crystal; symmetry; system; functional; result
Y3SnSe2; Immm, no. 71; -; r²SCAN+rVV10; "Y 4d partial density of states at the Fermi level per eV per Y atom 0.46; Sn 5s partial density of states at the Fermi level per eV per Sn atom 0.004; Sn 5p partial density of states at the Fermi level per eV per Sn atom 0.16; Se 4p partial density of states at the Fermi level per eV per Se atom 0.056"
GaAl2; Pnma; -; r²SCAN; "plasma frequency ω_p 10.88 eV; RMS Fermi velocity 14.2 ×10⁵ m/s; λ × ρ_0 6.22 ×10⁻¹⁶ Ω m²; minimum plasma frequency 10.58 eV; maximum plasma frequency 11.16 eV; figure of merit ρλ along the optimal transport axis 5.97 ×10⁻¹⁶ Ω m²"
IrO2 on GaAs(001); -; -; r²SCAN; γ_int -1.28 J/m²
P63/mmc MoS2(0001) on F-43m CdTe(111)B; -; -; r²SCAN+rVV10; "W_sep 0.34 J/m²; shortest interatomic distance across the interface 2.98 Å; interface dipole barrier -0.23 eV"
Y2SiO4Se; Pbcm, no. 57; conduction electrons; r²SCAN with spin–orbit coupling; "largest ratio of power factor to scattering time at 300 K 10 ×10¹⁰ W/(m K² s); largest ratio of power factor to scattering time at 600 K 24 ×10¹⁰ W/(m K² s); largest ratio of power factor to scattering time at 900 K 31 ×10¹⁰ W/(m K² s)"
LuScO2; R-3m, no. 166; -; r²SCAN, Reuss's bound at 300 K; bulk modulus (Reuss bound) at 300 K calculated with r²SCAN 123.3 GPa
Mg3ZnSn2O8; R-3m, no. 166; -; r²SCAN; "minimum optical phonon frequency ω_min at the Γ point (imaginary modes negative) 147.4 cm^-1; isotropic average of the lattice thermal conductivity tensor at 300 K 19.37 W/m·K; phonon thermal conductivity perpendicular to the c-axis at 300 K 19.95 W/m·K; lattice thermal conductivity parallel to c (300 K) 18.21 W/m·K; mean phonon thermal conductivity κ_ph at 300 K, excluding phonon-isotope scattering 19.90 W/m·K"
TaV5Ga6; P2/m, no. 10; -; r²SCAN; resistivity–mean free path product along the worst axis 24.1 ×10⁻¹⁶ Ω m²